MnZn6Ga2 (C2/m) / DFT-r2SCAN / ω_p 4.93 eV / RMS Fermi velocity 7.19 ×10⁵ m/s / ρλ 15.7 ×10⁻¹⁶ Ω m² / ω_p,min 4.50 eV / ħω_p (max) 5.28 eV / best-axis ρλ 13.8 ×10⁻¹⁶ Ω m²
Li8Pr7Ge10 (Cmmm) / DFT-r2SCAN / ω_p 1.85 eV / RMS Fermi velocity 4.28 ×10⁵ m/s / ρλ 65.6 ×10⁻¹⁶ Ω m² / ω_p,min 1.11 eV / ħω_p (max) 2.44 eV / best-axis ρλ 40.6 ×10⁻¹⁶ Ω m²
VPdPtAu (P4mm) / DFT-r2SCAN / ω_p 4.95 eV / RMS Fermi velocity 4.25 ×10⁵ m/s / ρλ 9.43 ×10⁻¹⁶ Ω m² / ω_p,min 2.68 eV / ħω_p (max) 5.76 eV / best-axis ρλ 7.10 ×10⁻¹⁶ Ω m²
CaYPtGa (Amm2) / DFT-r2SCAN / ω_p 3.32 eV / RMS Fermi velocity 3.95 ×10⁵ m/s / ρλ 18.9 ×10⁻¹⁶ Ω m² / ω_p,min 2.95 eV / ħω_p (max) 3.56 eV / best-axis ρλ 15.8 ×10⁻¹⁶ Ω m²
Ca4ScZn5 (P4/mmm) / DFT-r2SCAN / ω_p 4.96 eV / RMS Fermi velocity 5.80 ×10⁵ m/s / ρλ 12.2 ×10⁻¹⁶ Ω m² / ω_p,min 4.28 eV / ħω_p (max) 5.27 eV / best-axis ρλ 11.1 ×10⁻¹⁶ Ω m²
Sr2ZnGe3 (P63/mmc) / DFT-r2SCAN / ω_p 1.18 eV / RMS Fermi velocity 3.81 ×10⁵ m/s / ρλ 149 ×10⁻¹⁶ Ω m² / ω_p,min 0.75 eV / ħω_p (max) 1.34 eV / best-axis ρλ 119 ×10⁻¹⁶ Ω m²
ZrTi2AgN (P4/mmm) / DFT-r2SCAN / ω_p 2.65 eV / RMS Fermi velocity 3.15 ×10⁵ m/s / ρλ 23.6 ×10⁻¹⁶ Ω m² / ω_p,min 2.33 eV / ħω_p (max) 2.80 eV / best-axis ρλ 20.9 ×10⁻¹⁶ Ω m²
CaRh3 (C2/m) / DFT-r2SCAN / ω_p 3.04 eV / RMS Fermi velocity 2.39 ×10⁵ m/s / ρλ 14.9 ×10⁻¹⁶ Ω m² / ω_p,min 1.96 eV / ħω_p (max) 3.49 eV / best-axis ρλ 11.8 ×10⁻¹⁶ Ω m²
TaFeRhZn (F-43m) / DFT-r2SCAN / ω_p 2.11 eV / RMS Fermi velocity 2.04 ×10⁵ m/s / ρλ 25.9 ×10⁻¹⁶ Ω m²
Sc4MgHf2 (R-3m) / DFT-r2SCAN / ω_p 2.17 eV / RMS Fermi velocity 2.42 ×10⁵ m/s / ρλ 27.0 ×10⁻¹⁶ Ω m² / ω_p,min 0.46 eV / ħω_p (max) 2.63 eV / best-axis ρλ 18.3 ×10⁻¹⁶ Ω m²
YPb2 (Cmcm) / DFT-r2SCAN / ω_p 5.16 eV / RMS Fermi velocity 8.08 ×10⁵ m/s / ρλ 16.0 ×10⁻¹⁶ Ω m² / ω_p,min 4.40 eV / ħω_p (max) 6.08 eV / best-axis ρλ 12.1 ×10⁻¹⁶ Ω m²
full-Heusler Co2MnSi / DFT-r2SCAN / ω_p 4.86 eV / RMS Fermi velocity 6.00 ×10⁵ m/s / ρλ 12.7 ×10⁻¹⁶ Ω m² / transport spin polarization 100 %